Simulation summary

r2SCAN+rVV10 gives ZnLa7Cl12 [#148] an electrons per atom (filled shells, Cl 3p) of 5.4 and a band centre from the valence band top (filled shells, Cl 3p) of -5.38 eV. r2SCAN+rVV10 predicts that BaFrPSe4 [#11] has an electrons per atom (filled shells, Ba 5p) of 6.0, a band centre from the valence band top (filled shells, Ba 5p) of -12.33 eV, an electrons per atom (filled shells, P 3p) of 3.0, an electrons per atom (filled shells, Se 4p) of 4.8 and a band centre from the valence band top (filled shells, Se 4p) of -1.84 eV. DFT-r2SCAN predicts that NbHf2Ge6 [#21] has an electrons per atom (filled shells, Ge 4p) of 2.6 and a band centre from the Fermi level (filled shells, Ge 4p) of -3.45 eV. DFT-r2SCAN predicts that CuBaKH4 [#11] has an electrons per atom (filled shells, K 3p) of 6.0, a band centre from the valence band top (filled shells, K 3p) of -14.17 eV, an electrons per atom (filled shells, Ba 5p) of 6.0, a band centre from the valence band top (filled shells, Ba 5p) of -12.67 eV, an electrons per atom (filled shells, Cu 3d) of 9.8 and a band centre from the valence band top (filled shells, Cu 3d) of -1.69 eV.